{"compound": "Co2IrPd7", "space_group": "P4/mmm", "method": "r2SCAN meta-GGA", "unit cell volume (10 atoms) [Å³]": 142.1}
{"compound": "IrRhPt4Al4", "space_group": "#12", "method": "AM05", "cell volume (20 atoms) [Å³]": 298.2}
{"compound": "Ta3Nb4VN8", "space_group": "#8", "method": "r2SCAN meta-GGA", "unit cell volume [Å³]": 338.2, "number of formula units Z": 2, "volume per atom [Å³]": 10.57}
{"compound": "HfTaSi", "space_group": "#46", "method": "r²SCAN+SOC", "unit-cell volume [Å³]": 205.2, "number of formula units Z": 4}
{"compound": "WPt7", "space_group": "#139", "method": "GFN1-xTB (tight binding)", "unit cell volume [Å³]": 275.7, "number of atoms in the cell": 16, "volume per atom [Å³]": 17.23}
{"compound": "HfI", "space_group": "#129", "method": "r²SCAN+D4", "volume of the unit cell [Å³]": 111.6, "number of atoms in the cell": 4, "volume per atom [Å³]": 27.91}
{"compound": "Mg3HgTeSe3", "space_group": "#160", "method": "PET-OMat-S (machine-learned potential)", "cell volume (hexagonal axes) [Å³]": 708.8, "number of formula units Z": 3}
{"compound": "RhTi4Al5", "space_group": "#123", "method": "HISS", "volume of the unit cell [Å³]": 154.5, "number of formula units Z": 1}
{"compound": "Fe4Co9Be3", "space_group": "#123", "method": "revTPSS", "volume of the unit cell (16 atoms) [Å³]": 161.3}
{"compound": "SrTiRu6Si4", "space_group": "P6/mmm", "method": "SevenNet-0 (machine-learned potential)", "conventional cell volume (12 atoms) [Å³]": 192.5, "volume per atom [Å³]": 16.04}
{"compound": "tetragonal TlSe", "space_group": "#140", "method": "HSE06 hybrid DFT", "unit cell volume (16 atoms) [Å³]": 473.3}
{"compound": "Ti2TaMoNb2C6", "space_group": "#5", "method": "HSE06 hybrid DFT", "cell volume V (24 atoms) [Å³]": 252.3}
{"compound": "Ti6Si2C", "space_group": "#189", "method": "r2SCAN meta-GGA", "unit cell volume [Å³]": 126.8, "number of atoms in the cell": 9, "volume per atom [Å³]": 14.09}
{"compound": "Zr2Br3ClI4", "space_group": "P1", "method": "PET-OMat-S+D3(BJ) (machine-learned potential)", "cell volume V [Å³]": 356.4, "number of formula units Z": 1}
{"compound": "monoclinic LaTaO4", "method": "DFT-LDA", "unit cell volume (24 atoms) [Å³]": 315.0, "volume per atom [Å³]": 13.13}
{"compound": "N3SO2F", "space_group": "Cc", "method": "rVV10", "remark": "doubtful: two programs disagree under rVV10", "conventional cell volume (Z = 4) [Å³]": 392.8}